According to r2SCAN shifted to the HSE06 gap with spin–orbit coupling, Ba$_2$Bi$_2$O$_2$Te$_3$ [C2/m] has a photon energy at which the direct absorption coefficient reaches 10 μm⁻¹ of 1.50 eV and a theoretical maximum power conversion efficiency of a 0.5 μm thick solar cell from direct absorption of 30.3 %.
At the r2SCAN+U shifted to the HSE06 gap level, Co$_2$Ti$_3$P$_6$TeO$_{24}$ [R3] shows a photon energy at which the direct absorption coefficient reaches 10 μm⁻¹ of 1.72 eV and a theoretical maximum power conversion efficiency of a 0.5 μm thick solar cell from direct absorption of 15.8 %.
According to r2SCAN+U+rVV10 shifted to the HSE06 gap, Rb$_2$ZnMnCl$_6$ [Fm$\bar{3}$m] has a photon energy at which the direct absorption coefficient reaches 10 μm⁻¹ of 5.11 eV, a linear absorption coefficient (direct transitions, 589 nm) of 0.00 per μm and a theoretical maximum power conversion efficiency of a 0.5 μm thick solar cell from direct absorption of 0.0 %.
At the r2SCAN+rVV10 shifted to the HSE06 gap level, Cs$_2$SrGeCl$_6$ [Fm$\bar{3}$m] shows a photon energy at which the direct absorption coefficient reaches 10 μm⁻¹ of 4.90 eV, a linear absorption coefficient (direct transitions, 589 nm) of 0.00 per μm and a theoretical maximum power conversion efficiency of a 0.5 μm thick solar cell from direct absorption of 0.0 %.
At the r2SCAN shifted to the HSE06 gap level, Rb$_4$AcNp$_3$O$_{12}$ [Im$\bar{3}$m] shows a photon energy at which the direct absorption coefficient reaches 10 μm⁻¹ of 3.26 eV, a linear absorption coefficient (direct transitions, 589 nm) of 0.00 per μm and a theoretical maximum power conversion efficiency of a 0.5 μm thick solar cell from direct absorption of 3.8 %.
At the r2SCAN shifted to the HSE06 gap with spin–orbit coupling level, Sr$_2$Bi$_2$O$_2$Te$_3$ [C2/m] shows a photon energy at which the direct absorption coefficient reaches 10 μm⁻¹ of 1.40 eV and a theoretical maximum power conversion efficiency of a 0.5 μm thick solar cell from direct absorption of 27.3 %.
At the r2SCAN+U shifted to the HSE06 gap level, Fe$_2$(O$_2$)F$_5$ [Imma] shows a photon energy at which the direct absorption coefficient reaches 10 μm⁻¹ of 0.86 eV and a theoretical maximum power conversion efficiency of a 0.5 μm thick solar cell from direct absorption of 25.4 %.
At the r2SCAN+rVV10 shifted to the HSE06 gap level, Fr$_2$NaLuCl$_6$ [Fm$\bar{3}$m] shows a photon energy at which the direct absorption coefficient reaches 10 μm⁻¹ of 6.95 eV, a linear absorption coefficient (direct transitions, 589 nm) of 0.00 per μm and a theoretical maximum power conversion efficiency of a 0.5 μm thick solar cell from direct absorption of 0.0 %.
At the r2SCAN+U shifted to the HSE06 gap level, Ba2UCmO6 [Fm-3m] shows a photon energy at which the direct absorption coefficient reaches 10 μm⁻¹ of 4.27 eV, a linear absorption coefficient (direct transitions, 589 nm) of 0.00 per μm and a theoretical maximum power conversion efficiency of a 0.5 μm thick solar cell from direct absorption of 0.0 %.
According to r2SCAN+U shifted to the HSE06 gap, elpasolite K$_2$NaFeF$_6$ has a photon energy at which the direct absorption coefficient reaches 10 μm⁻¹ of 6.58 eV, a linear absorption coefficient (direct transitions, 589 nm) of 0.00 per μm and a theoretical maximum power conversion efficiency of a 0.5 μm thick solar cell from direct absorption of 0.0 %.
According to r2SCAN shifted to the HSE06 gap, SrCrOsO$_6$ [P312] has a photon energy at which the direct absorption coefficient reaches 10 μm⁻¹ of 1.32 eV and a theoretical maximum power conversion efficiency of a 0.5 μm thick solar cell from direct absorption of 23.8 %.
At the r2SCAN shifted to the HSE06 gap level, Fr$_3$AlF$_6$ [Fm$\bar{3}$m] shows a photon energy at which the direct absorption coefficient reaches 10 μm⁻¹ of 9.15 eV, a linear absorption coefficient (direct transitions, 589 nm) of 0.00 per μm and a theoretical maximum power conversion efficiency of a 0.5 μm thick solar cell from direct absorption of 0.0 %.
According to r2SCAN+U shifted to the HSE06 gap, Cs$_2$GaCrF$_6$ [Fm$\bar{3}$m] has a photon energy at which the direct absorption coefficient reaches 10 μm⁻¹ of 5.17 eV, a linear absorption coefficient (direct transitions, 589 nm) of 0.00 per μm and a theoretical maximum power conversion efficiency of a 0.5 μm thick solar cell from direct absorption of 0.0 %.
According to r2SCAN shifted to the HSE06 gap, Li2Sr2PuN4 [C2/m] has a photon energy at which the direct absorption coefficient reaches 10 μm⁻¹ of 1.72 eV and a theoretical maximum power conversion efficiency of a 0.5 μm thick solar cell from direct absorption of 25.5 %.
According to r2SCAN shifted to the HSE06 gap, KTlRhF$_6$ [P312] has a photon energy at which the direct absorption coefficient reaches 10 μm⁻¹ of 1.02 eV.
According to r2SCAN+U shifted to the HSE06 gap, K2NaCoN6O12 [Fm-3] has a photon energy at which the direct absorption coefficient reaches 10 μm⁻¹ of 4.47 eV, a linear absorption coefficient (direct transitions, 589 nm) of 0.00 per μm and a theoretical maximum power conversion efficiency of a 0.5 μm thick solar cell from direct absorption of 0.0 %.